DFT results

We ran DFT (r2SCAN) on the Ba2SrTi3O9 (110) surface (#35) (terminated by half a layer of SrO over TiO2, from the bulk band edges) and found that its E_vac − E_CBM is 3.3 eV.
We ran r2SCAN+rVV10 on C7H6AgF3N2O2 (#2) and found that its Pugh ratio (K/G) is 2.73, its longitudinal speed of sound is 3.53 km s⁻¹, its transverse sound velocity is 1.75 km s⁻¹, its mean acoustic wave velocity is 1.96 km s⁻¹, its Debye temp. is 270 K and its minimum lattice thermal conductivity is 0.83 W/mK.
We ran hybrid DFT (HSE06) on Pu2Br4Cl (#166) and found that its calculated band gap in one spin channel is 5.45 eV.
When SrMg2F6 (#162) (temp. 300 K) is calculated with DFT (r2SCAN), the frequency at 50% cumulative lattice thermal conductivity for 100 nm grains is 79 1/cm and the frequency at 90% cumulative lattice thermal conductivity for 100 nm grains is 238 1/cm.
We ran vdW-DF-cx on Y2InTe4 (#156) and found that its magnetic moment per atom is 0.0 μ_B/atom.
We ran r2SCAN+rVV10 on LiH2Cl (#38) and found that its H–H nearest-neighbor distance is 0.75 angstrom and its Li–Cl nearest-neighbor distance is 2.28 angstrom.
We ran DFT (r2SCAN) on Sc4Co3Pt (#47) and found that its wavelength at the reflectance minimum is 520 nm and its reflectivity at the dip is 43 %.
We ran r2SCAN shifted to the HSE06 gap on CaSeO3 (Pnma) and found that its refractive index in the long-wavelength limit is 1.82, its ε∞ is 3.32, its index of refraction n for 589 nm light is 1.85, its optical anisotropy Δn in the long-wavelength limit is 0.144, its refractive-index anisotropy at 589 nm is 0.154 and its νd is 41.